{"compound": "Li2Zn2AsP", "space_group": "Cm, monoclinic", "method": "vdW-DF2", "volume [Å³ per atom]": 18}
{"compound": "Zr2Pt2AlSb", "space_group": "I-42d", "system": "holes", "method": "HSE06 + spin-orbit coupling", "Seebeck coefficient at 300 K (doping 1e+18 per cm³) [μV/K]": 609, "Seebeck coefficient at 300 K (doping 1e+19 per cm³) [μV/K]": 411, "Seebeck coefficient at 300 K (doping 1e+20 per cm³) [μV/K]": 219, "Seebeck coefficient at 300 K (doping 1e+21 per cm³) [μV/K]": 66}
{"compound": "KBaUO4", "space_group": "I4mm", "method": "HSE", "calculated least direct gap [eV]": 3.70}
{"compound": "P-3m1 ZrS2(0001) on P63mc InN(11-20), fit 3", "method": "r2SCAN+rVV10 with HSE06 band edges", "valence offset (film less substrate) [eV]": -0.341, "conduction offset (film less substrate) [eV]": 0.646}
{"compound": "Ba2PaBi3", "space_group": "Fddd", "method": "r²SCAN", "formation energy [eV per atom]": -0.9}
{"compound": "Co2MnSn", "space_group": "Fm-3m, cubic", "method": "r2SCAN + spin-orbit coupling", "orbital moments (spins along a, Co) [μB]": 0.028, "orbital moments (spins along a, Mn) [μB]": 0.014}
{"compound": "C (carbon)", "space_group": "Fd-3m, cubic", "system": "S-Al pair (S_C–Al_C)", "method": "HSE", "net spin moment (charge +1) [μB]": 0, "net spin moment (charge 0) [μB]": 1, "net spin moment (charge -1) [μB]": 0}
{"compound": "La12InSi6", "space_group": "Im-3", "method": "r²SCAN", "absorption of a small sphere in water (400 to 700 nm) [μm²/μm³]": 19, "absorption of a small sphere in water (700 to 1350 nm) [μm²/μm³]": 4.7}